* tetragonal As3La2PtRh4 [P-4m2]: DFT (r2SCAN) number of 5d electrons per platinum atom in filled states 9.0, centroid of the occupied Pt 5d PDOS (E_F = 0) -3.00 eV, number of 4s electrons per arsenic atom in filled states 1.6, centroid of the occupied As 4s PDOS (E_F = 0) -11.96 eV, number of 4p electrons per arsenic atom in filled states 3.4, centroid of the occupied As 4p PDOS (E_F = 0) -4.43 eV
* rhombohedral Al4CoNi2 [R-3m]: DFT (PBEsol) C33 288.7 GPa, C44 101.0 GPa, Poisson's ratio (Voigt–Reuss–Hill average) 0.227, longitudinal sound speed in the polycrystalline material 7.404 km s⁻¹, shear sound speed (polycrystalline) 4.402 km s⁻¹, Debye temperature from elastic constants 620.5 K
* monoclinic Ba2GaPt2 [C2/c]: DFT (r2SCAN) reflectance at 450 nm 42 %, reflectance at 550 nm 53 %, reflectance at 633 nm 55 %, reflectance at 650 nm 55 %
* SrY4Pd5 [P4/mmm]: DFT (r2SCAN) atomic volume 22.2 Å3/atom
* tetragonal KLaNaNbO5 [P4/nmm], Mg at the Na position (Mg(Na)): r²SCAN with HSE06 band edges (remark: further charges may be stable) transition level ε(+/0) measured from the VBM 4.02 eV, transition level ε(+/0) measured down from the CBM 1.04 eV
* tetragonal La2MgY [I-4m2]: vdW-DF-cx (remark: doubtful: it includes the strain energy of another functional's geometry) formation energy per atom 0.03 eV/atom
* cubic AuFe4Zr [F-43m]: MACE-MPA-0 (machine-learned potential) longitudinal sound speed in the polycrystalline material 5.280 km s⁻¹, shear sound speed (polycrystalline) 2.767 km s⁻¹, Debye temperature from elastic constants 380.5 K
* triclinic S3SiTl2 [P-1], P at the Si position (P(Si)): hybrid DFT (HSE06) transition level ε(+/-) measured from the VBM 1.56 eV, transition level ε(+/-) measured down from the CBM 1.08 eV
* La2NiPdP2 [P-6m2]: DFT (r2SCAN) (remark: metallic, and in good metals electrons carry most of the heat) B/G ratio 2.33, longitudinal wave speed c_L 5.04 km s⁻¹, shear sound velocity 2.63 km s⁻¹, average sound velocity 2.94 km s⁻¹, Debye temperature (Θ_D) 322 K, minimum lattice thermal conductivity 0.77 W m⁻¹ K⁻¹
* cubic Na3O3Sb [I-43m], C at the O position (C(O)): r²SCAN with HSE06 band edges transition level ε(0/-) measured from the VBM 3.03 eV, transition level ε(0/-) measured down from the CBM 1.05 eV, transition level ε(-/2-) measured from the VBM 3.72 eV, transition level ε(-/2-) measured down from the CBM 0.37 eV
* natroxalate (sodium oxalate): DFT (r2SCAN) r.m.s. amplitude of vibration of oxygen parallel to the a axis at 298 K 0.149 Å, rms displacement of O along the b axis at 298 K 0.114 Å, root-mean-square displacement of oxygen along the c axis at 298 K 0.118 Å
* cubic AlAs(110) grown on rhombohedral NiBr2(0001): r²SCAN+rVV10 work of interfacial separation 0.18 J/m2, smallest cross-interface atomic separation 3.64 Å, interfacial dipole shift -0.01 eV
* tetragonal AlGaAs2(001) [zincblende (100)] on an emplectite BiCuS2(001) substrate: r²SCAN+rVV10 with HSE06 band edges valence band discontinuity ΔE_v (positive if higher in the film) 1.06 eV, conduction band discontinuity ΔE_c (positive if higher in the film) 1.61 eV
* tetragonal LaSi2Zn2 [P4/mmm]: DFT (PBEsol) wavenumber of the lowest-lying optical phonon at the Brillouin zone centre (negative if imaginary) 59.37 cm-1, e-ph resistivity at 300 K (I ∥ ab) 15.04 uOhm cm, phonon-limited electrical resistivity ρ_c at 300 K 14.15 uOhm cm, λ_ep 0.380, 300 K electron mean free path 11.32 nm
* AlPTe4 [P-42c]: r²SCAN+rVV10 average Bader volume of Al 7.8 Å3, average Bader volume of P 21.2 Å3, average Bader volume of Te 44.4 Å3
* monoclinic Mo2O11P2 [P21/m]: DFT (r2SCAN) formation energy per atom -2.18 eV/atom